Calculated properties

As2GeNi10Zn8 (P-3m1, trigonal) by r²SCAN → volume of the conventional unit cell 271.3 Å³, number of formula units Z 1, volume per atom 12.92 Å³
Ba5SSe3SrTe2 (Cm, monoclinic) by PBEsol → conventional cell volume 858.5 Å³, number of formula units Z 2, volume per atom 35.77 Å³
Ag4La3Si4 (Immm, orthorhombic) by r²SCAN → volume of the conventional unit cell (Z = 2) 473.0 Å³
Y3In2N5 (Immm) by SevenNet-0 (machine-learned potential) → volume of the unit cell (20 atoms) 283.4 Å³
AlNbNiRu (P4mm, tetragonal) by PBEsol → cell volume V 54.92 Å³, number of formula units Z 1, volume per atom 13.73 Å³
GeIn2S5Sn (R3m, rhombohedral) by r2SCAN+rVV10 → unit cell volume (hexagonal axes) 619.9 Å³, number of formula units Z 3
C15H19ClN2OS (P-1) by r2SCAN+rVV10 → unit cell volume (Z = 2) 741.8 Å³
AsGa2InSb2 (P3m1, trigonal) by MACE-MPA-0 (machine-learned potential) → conventional cell volume 179.8 Å³, number of atoms in the cell 6
Hf2PtS8Zr (P-1, triclinic) by r2SCAN+D3(BJ) → unit-cell volume 259.2 Å³, number of atoms in the cell 12, volume per atom 21.60 Å³
Nb2O2N (P-3m1) by r2SCAN+rVV10 → unit-cell volume (Z = 1) 57.15 Å³
SrCaAg4Al4 (Imma) by HSE06 → conventional cell volume 866.1 Å³, number of formula units Z 4
CsLaP4O12 (P21) by PBE0 → conventional cell volume 598.3 Å³, number of formula units Z 2
Pd4Cu3In (P4/nmm) by r²SCAN → volume of the unit cell 226.4 Å³, number of atoms in the cell 16
AgMoRh (Imm2, orthorhombic) by HSEsol → cell volume (Z = 2) 87.85 Å³
Ge6SSe2Te3 (C2/m, monoclinic) by PET-OMat-S (machine-learned potential) → volume of the unit cell (Z = 2) 587.2 Å³
AlW8 (I4/mmm, tetragonal) by r²SCAN → cell volume 284.8 Å³, number of formula units Z 2, volume per atom 15.82 Å³